Simulation summary

Na2S2O7 (P-1), holes; HSE06 + SOC (remark: The holes are so heavy that they may hop rather than move in bands, which the calculation assumes); absolute Seebeck coefficient S(T = 900 K) at doping level N = 1e+18 cm⁻³ 806 uV/K; absolute Seebeck coefficient S(T = 900 K) at doping level N = 1e+19 cm⁻³ 607 uV/K; absolute Seebeck coefficient S(T = 900 K) at doping level N = 1e+20 cm⁻³ 409 uV/K; absolute Seebeck coefficient S(T = 900 K) at doping level N = 1e+21 cm⁻³ 209 uV/K
BaSi7P10 (P1), electrons; HSE06 + SOC; absolute Seebeck coefficient S(T = 900 K) at doping level N = 1e+18 cm⁻³ -625 uV/K; absolute Seebeck coefficient S(T = 900 K) at doping level N = 1e+19 cm⁻³ -429 uV/K; absolute Seebeck coefficient S(T = 900 K) at doping level N = 1e+20 cm⁻³ -244 uV/K; absolute Seebeck coefficient S(T = 900 K) at doping level N = 1e+21 cm⁻³ -97 uV/K
Ba3O7Ti2 (I4/mmm), hole transport; HSE06 + SOC; absolute Seebeck coefficient S(T = 900 K) at doping level N = 1e+18 cm⁻³ 883 uV/K; absolute Seebeck coefficient S(T = 900 K) at doping level N = 1e+19 cm⁻³ 685 uV/K; absolute Seebeck coefficient S(T = 900 K) at doping level N = 1e+20 cm⁻³ 486 uV/K; absolute Seebeck coefficient S(T = 900 K) at doping level N = 1e+21 cm⁻³ 288 uV/K
CPrRh3 (Pm-3m), hole transport; r²SCAN + SOC (remark: The undoped crystal's own electrons and holes change the coefficient by 10 μV/K or more up to 10²¹ per cm³ at 300 K, up to 10²¹ at 600 K and up to 10²¹ at 900 K, and the second set's often at heavier doping and lower temperature too. Those values, of which some even have their sign reversed, hang on the overlap, and on giving electrons and holes the same relaxation time. r2SCAN can close a real gap. In the DFT code and without spin-orbit coupling, HSE06 gives these bands no gap); absolute Seebeck coefficient S(T = 900 K) at doping level N = 1e+18 cm⁻³ -13 uV/K; absolute Seebeck coefficient S(T = 900 K) at doping level N = 1e+19 cm⁻³ -13 uV/K; absolute Seebeck coefficient S(T = 900 K) at doping level N = 1e+20 cm⁻³ -12 uV/K; absolute Seebeck coefficient S(T = 900 K) at doping level N = 1e+21 cm⁻³ -1 uV/K
Ca3HfN6Zr2 (C2/m), hole transport; HSE06 + SOC; absolute Seebeck coefficient S(T = 900 K) at doping level N = 1e+18 cm⁻³ 624 uV/K; absolute Seebeck coefficient S(T = 900 K) at doping level N = 1e+19 cm⁻³ 427 uV/K; absolute Seebeck coefficient S(T = 900 K) at doping level N = 1e+20 cm⁻³ 240 uV/K; absolute Seebeck coefficient S(T = 900 K) at doping level N = 1e+21 cm⁻³ 108 uV/K
BeSe2Zn (P-4m2), hole transport; HSE06 + SOC; absolute Seebeck coefficient S(T = 900 K) at doping level N = 1e+18 cm⁻³ 650 uV/K; absolute Seebeck coefficient S(T = 900 K) at doping level N = 1e+19 cm⁻³ 454 uV/K; absolute Seebeck coefficient S(T = 900 K) at doping level N = 1e+20 cm⁻³ 268 uV/K; absolute Seebeck coefficient S(T = 900 K) at doping level N = 1e+21 cm⁻³ 123 uV/K
F7HK2Ti (P21/m), electron carriers; r²SCAN + SOC (remark: The electrons are so heavy that they may hop rather than move in bands, which the calculation assumes); absolute Seebeck coefficient S(T = 900 K) at doping level N = 1e+18 cm⁻³ -927 uV/K; absolute Seebeck coefficient S(T = 900 K) at doping level N = 1e+19 cm⁻³ -729 uV/K; absolute Seebeck coefficient S(T = 900 K) at doping level N = 1e+20 cm⁻³ -530 uV/K; absolute Seebeck coefficient S(T = 900 K) at doping level N = 1e+21 cm⁻³ -330 uV/K
InNb2Rh2Sb (I-42d), hole transport; r²SCAN + SOC (remark: The undoped crystal's own electrons and holes change the coefficient by 10 μV/K or more up to 10¹⁸ per cm³ at 600 K and up to 10¹⁹ at 900 K, and the second set's often at heavier doping and lower temperature too. Those values hang on the gap, and on giving electrons and holes the same relaxation time. HSE06 gives these bands a gap of 0.82 eV); absolute Seebeck coefficient S(T = 900 K) at doping level N = 1e+18 cm⁻³ 4 uV/K; absolute Seebeck coefficient S(T = 900 K) at doping level N = 1e+19 cm⁻³ 247 uV/K; absolute Seebeck coefficient S(T = 900 K) at doping level N = 1e+20 cm⁻³ 235 uV/K; absolute Seebeck coefficient S(T = 900 K) at doping level N = 1e+21 cm⁻³ 102 uV/K